First-principles data

compound; symmetry; system; theory; remark; result
Hf3Pt4Bi2Sb2; I-42m, #121; holes; HSE06 with spin–orbit coupling; -; "thermoelectric power at 900 K and a carrier density of 1e+18 cm⁻³ 157 uV/K; thermoelectric power at 900 K and a carrier density of 1e+19 cm⁻³ 462 uV/K; thermoelectric power at 900 K and a carrier density of 1e+20 cm⁻³ 285 uV/K; thermoelectric power at 900 K and a carrier density of 1e+21 cm⁻³ 114 uV/K"
tetragonal LaOCl; -; electrons; r2SCAN with spin–orbit coupling; -; "thermoelectric power at 900 K and a carrier density of 1e+18 cm⁻³ -612 uV/K; thermoelectric power at 900 K and a carrier density of 1e+19 cm⁻³ -415 uV/K; thermoelectric power at 900 K and a carrier density of 1e+20 cm⁻³ -223 uV/K; thermoelectric power at 900 K and a carrier density of 1e+21 cm⁻³ -71 uV/K"
CaY2Te4; P2/m, #10; electrons; HSE06 with spin–orbit coupling; -; "thermoelectric power at 900 K and a carrier density of 1e+18 cm⁻³ -576 uV/K; thermoelectric power at 900 K and a carrier density of 1e+19 cm⁻³ -414 uV/K; thermoelectric power at 900 K and a carrier density of 1e+20 cm⁻³ -231 uV/K; thermoelectric power at 900 K and a carrier density of 1e+21 cm⁻³ -88 uV/K"
Hg3BeSe4; I-42m, #121; electrons; r2SCAN with spin–orbit coupling; The undoped crystal's own electrons and holes change the coefficient by 10 μV/K or more up to 10¹⁸ per cm³ at 600 K and up to 10¹⁸ at 900 K, and the second set's often at heavier doping and lower temperature too. Those values hang on the gap, and on giving electrons and holes the same relaxation time. r2SCAN usually makes a gap too narrow. HSE06 gives these bands a gap of 0.71 eV; "thermoelectric power at 900 K and a carrier density of 1e+18 cm⁻³ -140 uV/K; thermoelectric power at 900 K and a carrier density of 1e+19 cm⁻³ -124 uV/K"
AuS; C2/m, #12; electrons; r2SCAN with spin–orbit coupling; The undoped crystal's own electrons and holes change the coefficient by 10 μV/K or more up to 10¹⁸ per cm³ at 600 K and up to 10¹⁹ at 900 K, and the second set's often at heavier doping and lower temperature too. Those values hang on the gap, and on giving electrons and holes the same relaxation time. r2SCAN usually makes a gap too narrow. HSE06 gives these bands a gap of 1.00 eV; "thermoelectric power at 900 K and a carrier density of 1e+18 cm⁻³ -190 uV/K; thermoelectric power at 900 K and a carrier density of 1e+19 cm⁻³ -331 uV/K; thermoelectric power at 900 K and a carrier density of 1e+20 cm⁻³ -237 uV/K; thermoelectric power at 900 K and a carrier density of 1e+21 cm⁻³ -84 uV/K"
dolomite-type SrSn(BO3)2; R-3, #148; electrons; r2SCAN with spin–orbit coupling; -; "thermoelectric power at 900 K and a carrier density of 1e+18 cm⁻³ -594 uV/K; thermoelectric power at 900 K and a carrier density of 1e+19 cm⁻³ -397 uV/K; thermoelectric power at 900 K and a carrier density of 1e+20 cm⁻³ -210 uV/K; thermoelectric power at 900 K and a carrier density of 1e+21 cm⁻³ -76 uV/K"
AgCd2GaTe4; I-42m; electrons; HSE06 with spin–orbit coupling; -; "thermoelectric power at 900 K and a carrier density of 1e+18 cm⁻³ -354 uV/K; thermoelectric power at 900 K and a carrier density of 1e+19 cm⁻³ -176 uV/K; thermoelectric power at 900 K and a carrier density of 1e+20 cm⁻³ -85 uV/K"
LaAgO2; P63/mmc; electrons; r2SCAN with spin–orbit coupling; -; "thermoelectric power at 900 K and a carrier density of 1e+18 cm⁻³ -702 uV/K; thermoelectric power at 900 K and a carrier density of 1e+19 cm⁻³ -504 uV/K; thermoelectric power at 900 K and a carrier density of 1e+20 cm⁻³ -315 uV/K; thermoelectric power at 900 K and a carrier density of 1e+21 cm⁻³ -158 uV/K"
Sr2OI2; Ibam, #72; electrons; r2SCAN with spin–orbit coupling; -; "thermoelectric power at 900 K and a carrier density of 1e+18 cm⁻³ -558 uV/K; thermoelectric power at 900 K and a carrier density of 1e+19 cm⁻³ -361 uV/K; thermoelectric power at 900 K and a carrier density of 1e+20 cm⁻³ -178 uV/K"
BaZnTiSe4; P4/nbm, #125; holes; HSE06 with spin–orbit coupling; -; "thermoelectric power at 900 K and a carrier density of 1e+18 cm⁻³ 688 uV/K; thermoelectric power at 900 K and a carrier density of 1e+19 cm⁻³ 490 uV/K; thermoelectric power at 900 K and a carrier density of 1e+20 cm⁻³ 294 uV/K; thermoelectric power at 900 K and a carrier density of 1e+21 cm⁻³ 114 uV/K"
LaAg5F8; I-4m2, #119; holes; r2SCAN with spin–orbit coupling; "The undoped crystal's own electrons and holes change the coefficient by 10 μV/K or more up to 10¹⁹ per cm³ at 900 K, and the second set's often at heavier doping and lower temperature too. Those values hang on the gap, and on giving electrons and holes the same relaxation time. r2SCAN usually makes a gap too narrow. HSE06 gives these bands a gap of 2.62 eV; The holes are so heavy that they may hop rather than move in bands, which the calculation assumes"; "thermoelectric power at 900 K and a carrier density of 1e+18 cm⁻³ 42 uV/K; thermoelectric power at 900 K and a carrier density of 1e+19 cm⁻³ 618 uV/K; thermoelectric power at 900 K and a carrier density of 1e+20 cm⁻³ 434 uV/K; thermoelectric power at 900 K and a carrier density of 1e+21 cm⁻³ 235 uV/K"
InSiP3; Pnma, #62; holes; r2SCAN with spin–orbit coupling; The undoped crystal's own electrons and holes change the coefficient by 10 μV/K or more up to 10¹⁸ per cm³ at 300 K, up to 10¹⁹ at 600 K and up to 10²⁰ at 900 K, and the second set's often at heavier doping and lower temperature too. Those values, of which some even have their sign reversed, hang on the gap, and on giving electrons and holes the same relaxation time. r2SCAN usually makes a gap too narrow. HSE06 gives these bands a gap of 0.50 eV; "thermoelectric power at 900 K and a carrier density of 1e+18 cm⁻³ -27 uV/K; thermoelectric power at 900 K and a carrier density of 1e+19 cm⁻³ 10 uV/K; thermoelectric power at 900 K and a carrier density of 1e+20 cm⁻³ 156 uV/K"